First-principles data

formula, space group, theory, high-frequency dielectric constant, phonon contribution to the static permittivity, refractive index, optical birefringence, sub-gap reflectivity R, αel [Å³ per formula unit]
YLuO3, #194, r2SCAN, 3.81, 25.5, 1.95, 0.048, 0.104, 8.45